DFT results

Calculations on ZrNb3Si2 in Fmm2 (+2% biaxial strain in the (010) plane) with r2SCAN meta-GGA yield a longest distance from Nb to its first shell of neighbours of 3.416 Å and a strain normal to the (010) plane of -1.274 %.